Computed values

C5H5N3O (P-1) was studied in r2SCAN+D3(BJ), where its unit-cell volume (28 atoms) equals 259.7 Å³.
Within DFT-PBE, Fe3PtNi2 (Cmmm) is found to have a volume of the conventional unit cell of 146.8 Å³ and a number of formula units Z of 2.
CsInSn2Br6 (Pmc2_1) was studied in r2SCAN+rVV10, where its volume of the conventional unit cell (Z = 2) equals 713.2 Å³.
Within r2SCAN+D3(BJ), CdI2-type silicon(IV) sulfide (P-3m1) is found to have a cell volume (Z = 1) of 54.14 Å³.
Within r2SCAN+U+rVV10, ordered VBr2.5Cl0.5 (Cm) is found to have a unit-cell volume of 433.1 Å³ and a number of atoms in the cell of 16.
C18H10Br2N2O4 (P2_1/c) was studied in r2SCAN+D3(BJ), where its conventional cell volume equals 793.2 Å³ and its number of atoms in the cell equals 72.
Within DFT-PBEsol, barium metasilicate (R-3m) is found to have a volume of the conventional unit cell (hexagonal axes) of 532.7 Å³, a number of atoms in the cell of 45 and a volume per atom of 11.84 Å³.
TiTaSi2 (R-3m) was studied in DFT-PBE, where its volume of the conventional unit cell (hexagonal axes, Z = 3) equals 201.1 Å³ and its volume per atom equals 16.76 Å³.
Within r2SCAN+rVV10, Ge5P12Se5 (Pm) is found to have a conventional cell volume (Z = 2) of 971.1 Å³.
Ti4Ta2Ge5 (Ibam) was studied in DFT-r2SCAN, where its cell volume equals 715.0 Å³ and its number of formula units Z equals 4.
Within DFT-r2SCAN, indium digermanate (Fd-3m) is found to have a unit-cell volume (88 atoms) of 928.0 Å³ and a volume per atom of 10.55 Å³.
Within DFT-PBEsol, C15 ZrV2 (Fd-3m) is found to have a unit-cell volume of 381.8 Å³ and a number of formula units Z of 8.